First-principles data

Mn<sub>3</sub>Ni<sub>2</sub> intermetallic (space group No. 123) / r2SCAN meta-GGA / nearest-neighbour Mn–Ni distance: 2.52 Å / nearest-neighbour spacing d(Mn–Mn): 2.69 Å
RbCaAs (rubidium calcium arsenide) (space group No. 129) / r2SCAN+rVV10 / phonon cutoff frequency: 260 cm-1 / frequency of the highest longitudinal optical (LO) mode at the Γ point: 234 cm-1 / phonon band centre: 121 cm-1 / equivalent Debye temperature for the first phonon frequency moment: 231 K / widest gap in the phonon density of states: 0 cm-1 / vibrational energy at 0 K: 22.4 meV/atom
Nb<sub>2</sub>S<sub>9</sub> (niobium sulfide) (space group No. 2) / r2SCAN+rVV10 (remark: without LO-TO splitting) / highest Γ-point phonon frequency: 561 cm-1
SrBiO<sub>3</sub> (strontium bismuth oxide) (space group No. 167), valence-band holes / HSE06 + SOC / Seebeck coefficient S at T = 900 K and doping concentration 1e+18 cm⁻³: 7 uV/K / Seebeck coefficient S at T = 900 K and doping concentration 1e+19 cm⁻³: 7 uV/K / Seebeck coefficient S at T = 900 K and doping concentration 1e+20 cm⁻³: 7 uV/K / Seebeck coefficient S at T = 900 K and doping concentration 1e+21 cm⁻³: 7 uV/K
amorphous Ta40W40Si20 / r2SCAN meta-GGA (remark: a learned potential made the glass) / Kubo–Greenwood electrical resistivity at 300 K: 184 micro-ohm cm
TaRhCu (space group Ama2) / r2SCAN meta-GGA / reflectance (λ = 450 nm): 53 % / reflectance (λ = 550 nm): 48 % / reflectance (λ = 633 nm): 49 % / reflectance (λ = 650 nm): 49 %
Cs<sub>4</sub>AgCa<sub>3</sub>F<sub>12</sub> (cesium silver calcium fluoride) (space group No. 229) / HSE06 hybrid DFT / calculated bandgap energy: 2.39 eV
LaAu<sub>10</sub>Al<sub>2</sub> intermetallic (space group No. 69) / r2SCAN meta-GGA / occupation n_5d per La atom: 2.0 / occupied La 5d band center relative to the Fermi level: -3.63 eV / occupation n_4f per La atom: 0.2 / occupied La 4f band center relative to the Fermi level: -2.71 eV / occupation n_5d per Au atom: 9.7 / occupied Au 5d band center relative to the Fermi level: -4.85 eV
Sc3AlN (space group Pm-3m) / r2SCAN meta-GGA / T<sub>c</sub> (μ* = 0.10): 0.00 K / T<sub>c</sub> (μ* = 0.16): 0.00 K
Sr<sub>3</sub>AlAs<sub>3</sub> (strontium aluminum arsenide) (space group No. 64), vacant arsenic site (VAs), Wyckoff site 16g, x = 0.16, y = 0.2, z = 0.62 / r2SCAN+rVV10 with HSE06 band edges (remark: further charges may be stable) / 300 K emission peak width (FWHM) for capture of a CBM electron by the +2 charge state: 0.36 eV
Zn<sub>2</sub>GeSiN<sub>4</sub> (space group No. 4), vacant zinc site (VZn), Wyckoff site 2a, x = 0.08, y = 0, z = 0.37 / HSE06 hybrid DFT (remark: further charges may be stable) / (1+/1-) CTL above the VBM: 0.95 eV / (1+/1-) CTL below the CBM: 3.20 eV / (1-/2-) CTL above the VBM: 1.58 eV / (1-/2-) CTL below the CBM: 2.58 eV
Na<sub>5</sub>Gd<sub>4</sub>Si<sub>4</sub>O<sub>16</sub>F (space group No. 82) / r2SCAN meta-GGA / cell volume per atom: 12.4 Å^3/atom
selenium dioxide (SeO<sub>2</sub>) (space group No. 135), sheared by +6.75% between the [110] and [001] axes / rev-vdW-DF2 / median of the optical transition energies: 6.195 eV / energy relative to the unstrained structure: 0.877 meV/atom / τ: 0.363 GPa
YSc<sub>4</sub>Pd<sub>5</sub> intermetallic (space group No. 123) / r2SCAN meta-GGA / plasma frequency along the a axis: 6.2 eV / c-axis plasma frequency: 3.1 eV
MgZrZn intermetallic (space group No. 129) / BLYP / lowest ω<sub>opt</sub>(Γ) (< 0 if imaginary): 62.17 cm-1
Ta<sub>2</sub>Ru<sub>4</sub>CoNi intermetallic (space group No. 123) / r2SCAN meta-GGA / length of lattice vector a: 3.816 Å / unit-cell parameter c: 7.533 Å / density: 13.38 g/cm3 / mean distance to the closest neighbouring atom: 2.680 Å